Within r²SCAN+U+rVV10, rhombohedral Mn3CdCl8 (space group R-3m) is found to have an electron mass m* in the basal (ab) plane of 0.52 m_e and a conduction-band effective mass along c of 1.4 m_e.